With hybrid DFT (HSE06), we obtain for CdLiLaAs2 in P3m1 ((0001) plane strained biaxially by +1.5%) a strain normal to the (0001) plane of -0.995 %.
With hybrid DFT (HSE06), we obtain for GeS2 in P3121 ((0001) plane strained biaxially by -0.75%) a strain normal to the (0001) plane of 0.208 %.
With DFT (r2SCAN), we obtain for Fe3GaSi2 in P6/mmm (-1.6% biaxial strain in the (0001) plane) a strain normal to the (0001) plane of 0.647 %.
Calculations on In2Sc3Y2N7 in R3m ((0001) plane strained biaxially by -3%) with hybrid DFT (HSE06) yield a strain normal to the (0001) plane of 1.495 %.
Calculations on TiV2Si2C5 in P3m1 ((0001) plane strained biaxially by +1%) with DFT (r2SCAN) yield a strain normal to the (0001) plane of -0.665 %.
Calculations on Al2In2PSb3 in R3m ((0001) plane strained biaxially by -2%) with DFT (r2SCAN) yield a strain normal to the (0001) plane of 1.106 %.
Calculations on Bi2ScNaO6 in R3 ((0001) plane strained biaxially by -3%) with DFT (r2SCAN) yield a strain normal to the (0001) plane of 3.392 %.